Within r²SCAN, RhCuZn6 in Pmm2 is found to have a conventional cell volume (8 atoms) of 106.7 Å³. Within r²SCAN, Ir₂PdTi₃ in P4/mmm, No. 123 is found to have a conventional cell volume of 90.51 Å³, a number of formula units Z of 1 and a volume per atom of 15.09 Å³. Co₄PrTh in Pmmm, No. 47 was studied in r²SCAN, where its conventional cell volume equals 113.8 Å³ and its number of atoms in the cell equals 6. Within r²SCAN, Na2MnCl4 in Pbam is found to have a conventional cell volume (Z = 2) of 314.6 Å³. Within LDA, CdSeSnTe in P6₃mc, No. 186 is found to have a conventional cell volume (8 atoms) of 243.7 Å³. Within PET-OMat-S (machine-learned potential), ordered InAl₀.₅Ga₀.₅BP₃ in P1, No. 1 is found to have a conventional cell volume (12 atoms) of 226.5 Å³ and a volume per atom of 18.87 Å³. Within PET-OMat-S (machine-learned potential), FeMn₅Pt₄ in Amm2, No. 38 (remark: doubtful: it relaxed to a cell whose proportions differ from the given one's by over 8%) is found to have a conventional cell volume of 273.5 Å³ and a number of atoms in the cell of 20. Within RPBE, AlCu in P4/nmm is found to have a conventional cell volume (4 atoms) of 56.70 Å³. Nb₃O₁₀Ta in Pm, No. 6 was studied in r²SCAN, where its conventional cell volume equals 240.8 Å³ and its number of formula units Z equals 1. Al2SbBi in P-4m2 was studied in r²SCAN, where its conventional cell volume (Z = 1) equals 123.2 Å³. Within HSE, KNbO₃ in R3̄, No. 148 is found to have a conventional cell volume (hexagonal axes) of 457.2 Å³ and a number of atoms in the cell of 30. Within r²SCAN, H₄K₂Mg in I4/mmm, No. 139 is found to have a conventional cell volume of 216.7 Å³, a number of formula units Z of 2 and a volume per atom of 15.48 Å³. Bi₂CaCs₂Sr in P4̄m2, No. 115 was studied in GGA-PBE, where its conventional cell volume equals 293.5 Å³ and its number of formula units Z equals 1. Within CHGNet 0.3.0 (machine-learned potential), CoRh in R3̄m, No. 166 is found to have a conventional cell volume (hexagonal axes) of 76.29 Å³ and a number of formula units Z of 3. Within GGA-PBEsol, SrPt2Hg3 in P6/mmm is found to have a conventional cell volume (6 atoms) of 132.0 Å³ and a volume per atom of 22.01 Å³. As₂Ni in Fm3̄m, No. 225 was studied in PET-OMat-S (machine-learned potential), where its conventional cell volume equals 203.7 Å³ and its number of formula units Z equals 4.